Computed values

[DFT-r2SCAN] CoNb₅ (space group #65): niobium 4d density of states at the Fermi energy per eV per niobium atom = 0.83, cobalt 3d density of states at the Fermi energy per eV per cobalt atom = 0.44
[DFT-r2SCAN] MgNSc₃ (space group #11): scandium 3d density of states at the Fermi energy per eV per scandium atom = 0.81, nitrogen 2p density of states at the Fermi energy per eV per nitrogen atom = 0.045
[DFT-r2SCAN] Ca₂GePt₄Sb₃ (space group #115): calcium 3d density of states at the Fermi energy per eV per calcium atom = 0.34, platinum 5d density of states at the Fermi energy per eV per platinum atom = 0.38, germanium 4s density of states at the Fermi energy per eV per germanium atom = 0.17, germanium 4p density of states at the Fermi energy per eV per germanium atom = 0.32, antimony 5s density of states at the Fermi energy per eV per antimony atom = 0.070, antimony 5p density of states at the Fermi energy per eV per antimony atom = 0.50
[DFT-r2SCAN] Ca2MgIr3Ga4 (space group P-4m2): calcium 3d density of states at the Fermi energy per eV per calcium atom = 0.28, iridium 5d density of states at the Fermi energy per eV per iridium atom = 0.47, gallium 4s density of states at the Fermi energy per eV per gallium atom = 0.058, gallium 4p density of states at the Fermi energy per eV per gallium atom = 0.42
[DFT-r2SCAN] In₃MgPt₂ (space group #26): platinum 5d density of states at the Fermi energy per eV per platinum atom = 0.16, indium 5s density of states at the Fermi energy per eV per indium atom = 0.061, indium 5p density of states at the Fermi energy per eV per indium atom = 0.25
[DFT-r2SCAN] Al₅La₂Pd₃ (space group #72): lanthanum 5d density of states at the Fermi energy per eV per lanthanum atom = 0.78, lanthanum 4f density of states at the Fermi energy per eV per lanthanum atom = 0.079, palladium 4d density of states at the Fermi energy per eV per palladium atom = 0.23, aluminum 3p density of states at the Fermi energy per eV per aluminum atom = 0.42
[DFT-r2SCAN] AuLaNi (space group #12): lanthanum 5d density of states at the Fermi energy per eV per lanthanum atom = 0.78, lanthanum 4f density of states at the Fermi energy per eV per lanthanum atom = 0.062, nickel 3d density of states at the Fermi energy per eV per nickel atom = 0.63, gold 5d density of states at the Fermi energy per eV per gold atom = 0.063
[DFT-r2SCAN] HfTaW4 (space group F-43m): hafnium 5d density of states at the Fermi energy per eV per hafnium atom = 0.32, tantalum 5d density of states at the Fermi energy per eV per tantalum atom = 0.35, tungsten 5d density of states at the Fermi energy per eV per tungsten atom = 0.38
[DFT-r2SCAN] HfNiRhPd (space group Pmmm): hafnium 5d density of states at the Fermi energy per eV per hafnium atom = 0.16, nickel 3d density of states at the Fermi energy per eV per nickel atom = 1.01, rhodium 4d density of states at the Fermi energy per eV per rhodium atom = 0.62, palladium 4d density of states at the Fermi energy per eV per palladium atom = 0.34
[DFT-r2SCAN] NiPt₉Zr₂ (space group #123): zirconium 4d density of states at the Fermi energy per eV per zirconium atom = 0.22, nickel 3d density of states at the Fermi energy per eV per nickel atom = 1.04, platinum 5d density of states at the Fermi energy per eV per platinum atom = 0.61
[DFT-r2SCAN] SrPd3AgIn (space group P-6m2): strontium 4d density of states at the Fermi energy per eV per strontium atom = 0.27, palladium 4d density of states at the Fermi energy per eV per palladium atom = 0.18, silver 4d density of states at the Fermi energy per eV per silver atom = 0.051, indium 5s density of states at the Fermi energy per eV per indium atom = 0.074, indium 5p density of states at the Fermi energy per eV per indium atom = 0.50
[DFT-r2SCAN] FeRu₅Ti₆ (space group #71): titanium 3d density of states at the Fermi energy per eV per titanium atom = 0.23, iron 3d density of states at the Fermi energy per eV per iron atom = 0.20, ruthenium 4d density of states at the Fermi energy per eV per ruthenium atom = 0.10